Within GGA-PBEsol, Y2Ru3Al [P63/mmc] is found to have a volume of the unit cell of 209.6 Å³, a number of atoms in the cell of 12 and a volume per atom of 17.47 Å³.